Calculated properties

Task: estimate the r²SCAN result for Co3NiAs3S5 (R3, no. 146).
Answer: K_0 124 GPa

Task: estimate the CHGNet 0.3.0 (machine-learned potential) result for AlIn3P3As (Amm2, no. 38) (+1.2% (010) biaxial strain).
Answer: average volume per atom 25.7 Å^3/atom

Task: estimate the DD-r2SCANH result for Ba4P2S (I41/amd).
Answer: computed largest eigenvalue gap in the neighborhood of the Fermi level 2.281 eV and computed E_gap (HOMO-LUMO) 2.281 eV

Task: estimate the RPA@r2SCAN result for HfNiP (P-6m2).
Answer: E_form -1.03 eV atom⁻¹